Calculated properties

Task: estimate the DFT-r2SCAN result for Y2Rh5AgB2 (yttrium rhodium silver boride) (space group P4/mbm, no. 127).
Answer: E above hull 74 meV/atom, cohesive energy 5.74 eV/atom, DOS at the Fermi level 0.44 per eV per atom, unrenormalized Sommerfeld coefficient γ0 10.3 mJ/(mol K²) and density ρ 9.34 g cm⁻³